DFT results

crystal; space group; system; functional; remark; result; experimental value
HfScNaSe4; P21/m, no. 11; -; r²SCAN; -; "theoretical density 5.05 g/cm^3; energy above the lowest-energy combination of other phases 4 meV per atom; cohesive energy per atom 4.80 eV per atom"; -
amorphous Zr51Mo49; -; -; r²SCAN; a learned potential made the glass; mass per unit volume 7.95 g/cm^3; -
CoMnSi2; P21, no. 4; -; r²SCAN; -; "theoretical density 6.35 g/cm^3; energy above the lowest-energy combination of other phases 51 meV per atom; cohesive energy per atom 4.69 eV per atom; Fermi-level density of states 0.30 per eV per atom"; -
Cr3V2Si; P-1, no. 2; -; r²SCAN; -; "theoretical density 6.32 g/cm^3; energy above the lowest-energy combination of other phases 81 meV per atom; cohesive energy per atom 4.29 eV per atom; Fermi-level density of states 0.47 per eV per atom"; -
amorphous Si90Zn10 oxide; -; -; r2SCAN+rVV10; a learned potential made the glass; "density (d) 2.373 g/cm^3; elastic modulus (E) 55.793 GPa; average cation coordination 3.932; avg. bond length 1.645 Å; E_form -2.859 eV per atom"; -
Mn23Ni7O40; C2, no. 5; -; r2SCAN+U; -; "theoretical density 5.09 g/cm^3; energy above the lowest-energy combination of other phases 11 meV per atom"; -
amorphous Al75Hf15Sr10 oxide; -; -; r2SCAN+rVV10; a learned potential made the glass; mass per unit volume 4.39 g/cm^3; -
Co3TiO8; Immm; -; r²SCAN; -; "theoretical density 5.40 g/cm^3; energy above the lowest-energy combination of other phases 74 meV per atom; cohesive energy per atom 5.06 eV per atom; Fermi-level density of states 0.24 per eV per atom"; -
tetragonal molybdenum monoboride; -; -; r²SCAN; -; "theoretical density 8.61 g/cm^3; energy above the lowest-energy combination of other phases -107 meV per atom; cohesive energy per atom 6.44 eV per atom; Fermi-level density of states 0.31 per eV per atom"; density 8.77 g/cm³ (α, tetragonal)
Sn2In6Mg3; P1, no. 1; -; r²SCAN; -; theoretical density 5.97 g/cm^3; -
Cu5TeS4; I4/mmm; -; r2SCAN+rVV10; -; "theoretical density 6.13 g/cm^3; energy above the lowest-energy combination of other phases 158 meV per atom; cohesive energy per atom 3.64 eV per atom; Fermi-level density of states 0.53 per eV per atom"; -
Zn2Pt2ScBa3O3; P4/mmm, no. 123; -; r²SCAN; -; "theoretical density 7.72 g/cm^3; cohesive energy per atom 4.96 eV per atom; Fermi-level density of states 0.13 per eV per atom"; -
Sn3CuAs5; Cm, no. 8; -; r2SCAN+rVV10; -; "theoretical density 5.90 g/cm^3; energy above the lowest-energy combination of other phases 29 meV per atom; cohesive energy per atom 3.37 eV per atom; Fermi-level density of states 0.15 per eV per atom"; -
amorphous Hf67Sr24Zr9 oxide; -; -; r2SCAN+rVV10; a learned potential made the glass; "density (d) 7.689 g/cm^3; elastic modulus (E) 120.304 GPa; average cation coordination 6.294; avg. bond length 2.219 Å; E_form -3.660 eV per atom"; -
inverse Heusler CoMn2Ge; F-43m, no. 216; +1.2% uniaxial strain along [110]; GGA-PBEsol; doubtful; "theoretical density 8.862 g/cm^3; mean NN distance 2.439 Å; shortest Mn–neighbor distance in the first coordination shell 2.438 Å; longest center-to-vertex distance in the Mn coordination polyhedron 2.460 Å; average transverse strain -0.366 %"; -
W3MoMn8; P3m1; -; r²SCAN; -; theoretical density 11.6 g/cm^3; -